## Mo2Cr2C3 [C2/m]
r2SCAN results
smallest first-neighbour distance of carbon: 1.951 Å
maximum first-shell bond length around carbon: 2.184 Å